First-principles data

We ran r2SCAN on SrCaZnSi3 (Fmmm, No. 69) and found that its Zn 3d orbital occupancy per atom is 9.9, its DOS-weighted average of E − EF over occupied Zn 3d states is -8.22 eV, its Si 3p orbital occupancy per atom is 3.6 and its DOS-weighted average of E − EF over occupied Si 3p states is -3.45 eV. We ran DD-RSH-CAM on O vacancy in TbTaO4 (C2/c) (site 8f at 0.24 0.47 0.21) (remark: 4f levels left out) and found that its (2-/-) CTL above the VBM is 6.59 eV. We ran r2SCAN on Pt3Cu2Ag (P-3m1, No. 164) and found that its average Pt Bader charge is -0.31 e, its average Cu Bader charge is 0.36 e and its average Ag Bader charge is 0.20 e. We ran r2SCAN+rVV10 on CsNBr (P-3m1, No. 164) and found that its principal EFG component Vzz at the Cs site is -1.92 ×10²¹ V/m², its EFG asymmetry parameter η at the Cs site is 0.00, its Cs quadrupolar coupling constant CQ (absolute value) is 0.160 MHz, its highest ν_NQR(Cs) is 0.034 MHz, its principal EFG component Vzz at the N site is -11.4 ×10²¹ V/m² and its EFG asymmetry parameter η at the N site is 0.00. We ran r2SCAN on BaCoIrP2 (I-4m2, No. 119) and found that its P 3p orbital occupancy per atom is 3.9 and its DOS-weighted average of E − EF over occupied P 3p states is -4.75 eV. When YSc3Ga2 (Pmc21, No. 26) is calculated with r2SCAN, the magnetic Curie temperature is 311 K, the TMF is 376 K, the TCW is 372 K and the magnon energy bandwidth is 237 meV. When BiTeS (C2/m, No. 12) is calculated with r2SCAN + spin-orbit coupling (remark: The undoped crystal's own electrons and holes change the coefficient by 10 μV/K or more up to 10²⁰ per cm³ at 300 K, up to 10²⁰ at 600 K and up to 10²¹ at 900 K, and the second set's often at heavier doping and lower temperature too. Those values, of which some even have their sign reversed, hang on the overlap, and on giving electrons and holes the same relaxation time. r2SCAN can close a real gap. HSE06 gives these bands no gap), the intrinsic carrier concentration at 300 K is 8.3e+19 per cm³, the intrinsic carrier concentration at 600 K is 1.2e+20 per cm³ and the intrinsic carrier concentration at 900 K is 1.7e+20 per cm³. When Sc6PSe2S3 (C2/m, No. 12) is calculated with r2SCAN, the single-crystal elastic constant C44 is 75.9 GPa, the single-crystal elastic constant C55 is 73.1 GPa, the single-crystal elastic constant C66 is 58.0 GPa, the single-crystal elastic constant C15 is -18.8 GPa, the single-crystal elastic constant C25 is 19.4 GPa and the single-crystal elastic constant C35 is -0.5 GPa. When a neutral Ca vacancy in Ca2TiO4 (Fddd) (28-atom cell, from the pure elements) is calculated with vdW-DF2 (remark: doubtful: it includes the strain energy of another functional's geometry), the E_f is 9.77 eV. When CaTh2Ni2 (P-6m2, No. 187) is calculated with r2SCAN, the highest Γ-point phonon frequency without LO–TO splitting is 273 cm⁻¹, the lowest optical phonon frequency is 42 cm⁻¹ and the ν(Ca) for oscillation in unison with its own images is 85 cm⁻¹. When La2Au2CuPt3 (Cm, No. 8) (under biaxial strain of +2.4% in the (001) plane) is calculated with r2SCAN, the average volume per atom is 20.9 Å3/atom. When GaAl2SI5 (P-1) is calculated with r2SCAN, the mass per unit volume is 3.02 g/cm^3 and the cohesive energy per atom is 2.88 eV/atom.